DFT results

ordered Sc0.5In0.5N in R3m by r2SCAN+rVV10 => volume per atom 15.0 Å³ per atom